Calculated properties

Pt3Ga2Al4 [P-3m1] | r2SCAN meta-GGA | volume of the conventional unit cell (Z = 1): 154.8 Å³
trigonal NaNb2CS2 [P-3m1] | r2SCAN meta-GGA | cell volume V: 93.72 Å³ | number of formula units Z: 1